## GdSc3O6 (space group P21/c)
r²SCAN results
formation energy per atom: -3.80 eV/atom

## V4CNS2 (space group P-3m1)
r²SCAN results
electronic DOS at the Fermi energy: 0.94 per eV per atom

## HfH2(101) (I4/mmm) deposited on In2Ge2O7(111) (C2/m)
r2SCAN+rVV10 results
shortest nearest-neighbour distance across the interface: 1.89 Å
dipole-induced potential shift at the interface: -0.90 eV

## CaGa2I8 (space group C2/m)
r2SCAN+SOC results
spin splitting ΔE_VB: 0.00 meV
spin-splitting coefficient α_VB: 0.00 eV Å
CB spin splitting: 0.00 meV
SOC-induced spin-splitting parameter α (conduction band): 0.00 eV Å

## MnCoNiGe (space group F-43m)
r²SCAN results
L* value: 76
CIE a*: -5
CIELAB b*: 11
C* (CIELAB color): 12

## Zr3Nb3Ir2 (space group Pmm2), in the unit cell of Ti3Nb3Ir2
r²SCAN results
Debye temperature from elastic wave velocities: 365.4 K

## Hf2Ni2AlBi (space group I-42d)
r²SCAN results
B/G: 1.62
compressional wave velocity: 4.71 km s⁻¹
S-wave velocity V_S: 2.74 km s⁻¹
mean acoustic wave velocity: 3.04 km s⁻¹
θ_D: 342 K
minimum lattice contribution to the thermal conductivity: 0.81 W/(m K)

## EuZrS3 (space group Pnma)
PBEsol+U results
static dielectric constant κ: 50.9